Computed values

Q: What does r2SCAN+rVV10 give for Sb5Se8 (F-43m)?
A: The density of states at the Fermi level with spin-orbit coupling is 0.42 per eV per atom.

Task: estimate the r2SCAN result for AuLa4C (C2/c).
Answer: density of states at the Fermi level with spin-orbit coupling 1.03 per eV per atom